## AuScS$_{2}$ (R3m, No. 160)
r2SCAN results
upper limit of the energy barrier to polarisation reversal: 138 meV per atom
polar well depth ΔE per atom (upper bound): -138 meV per atom
total-energy difference E(nonpolar reference) − E(polar): -138 meV per atom

## NiSe3O9 (Cc)
r²SCAN+U results
upper limit of the energy barrier to polarisation reversal: 125 meV per atom
polar well depth ΔE per atom (upper bound): 125 meV per atom
upper bound on the ideal switching field: 361 MV/cm
total-energy difference E(nonpolar reference) − E(polar): 125 meV per atom

## Na$_{2}$SiO$_{3}$ (disodium metasilicate) (Cmc2$_{1}$, No. 36)
r2SCAN results
upper limit of the energy barrier to polarisation reversal: 162 meV per atom
polar well depth ΔE per atom (upper bound): 162 meV per atom
upper bound on the ideal switching field: 69.1 MV/cm
total-energy difference E(nonpolar reference) − E(polar): 162 meV per atom